DFT results

SevenNet-0 (machine-learned potential) gives FeCoB$_{2}$ (space group Amm2, orthorhombic) a unit cell volume (8 atoms) of 62.88 Å³. r²SCAN+rVV10 gives rhombohedral TiF$_{3}$ a unit cell volume (hexagonal axes) of 311.5 Å³ and a number of formula units Z of 6.